First-principles data

Mg8CuGa2 (C2/m); r2SCAN; plasma frequency: 5.30 eV; r.m.s. Fermi speed: 8.21 ×10⁵ m/s; ρλ: 15.0 ×10⁻¹⁶ Ω m²; smallest principal plasma frequency: 5.03 eV; ħω_p (max): 5.61 eV; product of bulk resistivity and mean free path (ρ_0λ) along the optimal axis: 13.8 ×10⁻¹⁶ Ω m²
RaSrAmSbO6 (P-1); r2SCAN; calculated minimum direct energy gap: 0.58 eV; calculated SOC-corrected band gap: 0.27 eV
BiSnCl5 (P21/c); r²SCAN+rVV10; formation energy per atom: -1.19 eV/atom
cubic SrZrO3 (Pm-3m), (110) surface, ending in half a plane of O over SrZrO, from the bulk band edges; HSE06; surface electron affinity (EA): 1.96 eV